Simulation summary

Crystal  Space group  System  Theory  Remark  Result
Ca4IrPt(001) surface  C2/c  slab thickness = 5.2 Å  DFT (LDA)  doubtful: it includes the strain energy of another functional's geometry  surface energy γ 0.8 J/m^2
SrTiN2  I-42d  -  r2SCAN+D3(BJ)-ATM  -  V/N 15 A^3/atom
La2Ag3InGa4  P-4m2  -  DFT-r2SCAN  -  elastic stiffness C11 132 GPa; elastic stiffness C12 36.5 GPa; elastic stiffness C13 65.9 GPa; elastic stiffness C33 115 GPa; elastic stiffness C44 43.2 GPa; elastic stiffness C66 31.5 GPa
CdBr2/HfSSe vdW heterojunction  -  -  HSE06 with r2SCAN's spin-orbit shift  -  calculated bandgap of HfSSe 1.41 eV; calculated bandgap of CdBr2 4.38 eV
CsBa2Zn2F9  R3m  -  DFT-r2SCAN  -  electron DOS mass mde 0.50 m_0; NC (300 K) 8.9e+18 cm^-3; energy separation between the two lowest conduction bands 1.49 eV; hole effective mass mh* 8.4 m_0; valence band DOS mass 29 m_0; NV (300 K) 3.9e+21 cm^-3
CeTi2O6  C2/c  -  DFT-r2SCAN  -  specific heat at constant volume at 298 K 0.519 kJ/(kg K)
LaNa2BiS4  P-1  -2% strain applied along the [001] axis  DFT-r2SCAN  -  calculated lowest direct band-gap energy E_dir 2.985 eV
PdSi  P4/nmm  -  DFT (LDA)  -  softest optical mode frequency at q = 0 (negative if unstable) 138.2 cm⁻¹
chalcopyrite AgGaS2  I-42d  +2.4% uniaxial strain along [110], other dimensions held  DFT-HSE06  -  softest optical mode frequency at q = 0 (negative if unstable) 40.29 cm⁻¹
SrZnB2O5  C2  -  DFT-r2SCAN  -  electron effective mass m* 0.52 m_0
BaAgZnAs2  I-4m2  -  HISS+SOC  -  density of states within about 0.2 eV of the Fermi energy 0.340 states/eV per atom
Na2OsF6  P-31m  -  DFT-r2SCAN  -  net spin moment 0.0 μB/atom
interface between Cu(111) and WSi2(001) (molybdenum disilicide structure)  -  -  r2SCAN+rVV10  -  ideal work of separation (W_sep) 3.34 J/m^2; work of adhesion (limited to the metal's work of cohesion) 3.34 J/m^2; θc 37 deg; interlayer distance at the interface 1.87 Å
CaLaS2  P4/mmm  -  DFT (LDA)  -  softest optical mode frequency at q = 0 (negative if unstable) 111.0 cm⁻¹
WMoF6  R-3  -  r2SCAN+U  -  energy above the convex hull 0.0 meV/atom; D_calc 5.75 g/cm^3
Zn3CoO4  Pmn2_1  at T = 300 K  r2SCAN+U  -  phonon frequency below which 50% of the heat is carried 72 cm⁻¹; phonon frequency below which 90% of the heat is carried 156 cm⁻¹